Calculations on ordered CdSe0.5S0.5 in P-4m2 with r²SCAN yield a powder d_eff of 18.8 pm/V, a largest second-harmonic generation d coefficient for all-parallel polarisations of 25.7 pm/V and a Miller δ of 0.150 pm/V. Calculations on a two-dimensional structure of ordered GeS0.25Se0.5Te0.25 in Pm (1L) with rVV10 yield a surface ionisation energy of 4.7 eV. With r2SCAN+rVV10, we obtain for H4NaO8PS in P21 an elastic constant C46 of -7.3 GPa. Calculations on actinium sesquioxide in P-3m1 with r²SCAN yield a modulus of elasticity in shear of 40.0 GPa, a Young's modulus of 107 GPa, a lateral contraction ratio ν of 0.33, a crystal density of 9.09 g/cc, a bulk modulus B of 102 GPa and a Ranganathan–Ostoja-Starzewski anisotropy index of 2.0. Experiment gives it a density of 9.19 g/cm³ (hexagonal, 293 K). Calculations on Ga4As3N in P-43m with r²SCAN yield an incompressibility of 88 GPa. With r²SCAN, we obtain for ZnAu2(SO4)4 in Fdd2 an average electron effective mass of 11.00 m0. With HSE, we obtain for a (101)-oriented orthorhombic lithium superoxide surface (O termination above Li, from the bulk band edges) a surface electron affinity of 3.8 eV. Calculations on Co3Ti7 in P63mc with r²SCAN yield a Ti 3d projected DOS at the Fermi level (states/eV per Ti atom) of 0.95 and a Co 3d projected DOS at the Fermi level (states/eV per Co atom) of 0.46. Calculations on FeGe3Y in I4mm with r²SCAN yield a minimum Fe–Ge interatomic distance of 2.22 angstrom and a minimum Y–Ge interatomic distance of 3.05 angstrom. Calculations on Pb2Se9Sn3Sr in C2 with r²SCAN (remark: doubtful: it includes the strain energy of another functional's geometry) yield a ΔH_mix relative to PbSnSe3 (Amm2) and SrSnSe3 (Amm2) of -1.560 meV/atom. Calculations on HgSn4Se5 in R-3m with vdW-DF-C09 yield a density of states within about 0.2 eV of the Fermi energy of 0.060 states/eV per atom. Calculations on Sc4PTe2Se in P2/m with r²SCAN yield a Fermi-level DOS including spin-orbit effects of 0.49 per eV per atom. Calculations on GaInNb in Cmcm with r²SCAN yield a frequency of the lowest Γ-point optical mode (negative values denote imaginary frequencies) of 73.58 cm^-1. With r²SCAN, we obtain for hafnium fluoride in C2/c a self-trapped hole level depth of 4.37 eV and an energy gain upon hole self-trapping of 1.733 eV. With r2SCAN with spin–orbit coupling, we obtain for holes in NbBO4 in I41/amd a Seebeck coefficient α for a doping density of 1e+18/cm³ at 900 K of 772 μV/K, a Seebeck coefficient α for a doping density of 1e+19/cm³ at 900 K of 574 μV/K, a Seebeck coefficient α for a doping density of 1e+20/cm³ at 900 K of 376 μV/K and a Seebeck coefficient α for a doping density of 1e+21/cm³ at 900 K of 190 μV/K. With r²SCAN, we obtain for 193Ir Mössbauer spectroscopy of ordered Hf0.5Ti0.5FeIrAl in P-4m2 an isomeric shift of iridium referred to Ir metal of 0.93 mm/s. Calculations on CaNi2TeO6 in R3 with r2SCAN+U yield an ab-plane hole mass of 12 m0 and a hole mass parallel to the c-axis of 16 m0. With r²SCAN, we obtain for N4SrTiY2 in Cmcm an energy separation between the two highest valence bands of 0.35 eV. Calculations on Al7Ga4Sr3 in C2/m with r²SCAN yield a ΔHf of -0.3 eV per atom. Calculations on BaSrPH in Amm2 with r2SCAN+rVV10 yield an E_above_hull of 72 meV/atom, a cohesive energy of the solid of 3.51 eV per atom and a crystal density of 3.92 g/cc. With r2SCAN+rVV10, we obtain for rhenium oxide tetrafluoride in C2/c an average Bader volume of Re of 9.8 Å³, an average Bader volume of O of 15.7 Å³ and an average Bader volume of F of 13.9 Å³. Calculations on C12H9CdCl2N3 in P-1 with r2SCAN+rVV10 shifted to the HSE06 gap yield a long-wavelength index of refraction of 1.93, an ε∞ of 3.71, a refractive index at 589 nm of 2.03, a zero-frequency electronic birefringence Δn(0) of 0.553, an optical birefringence at 589 nm of 0.704 and a reciprocal dispersive power of 11. Calculations on AgO5TeV in P21/c with r²SCAN yield an electric field gradient (EFG) Vzz at silver nuclei of -3.51 ×10²¹ V/m², an asymmetry parameter η of the Ag EFG tensor of 0.22, an electric field gradient (EFG) Vzz at vanadium nuclei of -2.61 ×10²¹ V/m², an asymmetry parameter η of the V EFG tensor of 0.90, an abs(CQ) for V of 3.28 MHz and a highest ν_NQR(V) of 0.642 MHz. Calculations on Hf3PtRu2 in P4/mmm with r²SCAN yield an interband contribution to ε2 at 3 eV of 12 and an interband contribution to ε2 at 5 eV of 12.